formula  space group  method  result
TiS₂  R3̄m  r2SCAN+rVV10 shifted to the HSE06 gap  calculated E_onset − Eg 0.56 eV; direct absorption onset at α = 10 μm⁻¹ 1.24 eV; α at 589 nm (direct transitions only) 28 per μm; limiting efficiency of a 0.5-micrometre-thick solar cell based on the direct absorption spectrum 11.9 %
FeNpTiO₆  P4₂nm  r2SCAN+U shifted to the HSE06 gap  calculated E_onset − Eg 0.04 eV; direct absorption onset at α = 10 μm⁻¹ 1.85 eV; limiting efficiency of a 0.5-micrometre-thick solar cell based on the direct absorption spectrum 25.2 %
FrCrTe2  R3m  r2SCAN+rVV10 shifted to the HSE06 gap  calculated E_onset − Eg 0.46 eV; direct absorption onset at α = 10 μm⁻¹ 1.58 eV; α at 589 nm (direct transitions only) 33 per μm; limiting efficiency of a 0.5-micrometre-thick solar cell based on the direct absorption spectrum 19.6 %
K2FeCr2O8·2H2O  P-1  r2SCAN+U shifted to the HSE06 gap  calculated E_onset − Eg 0.05 eV; limiting efficiency of a 0.5-micrometre-thick solar cell based on the direct absorption spectrum 14.7 %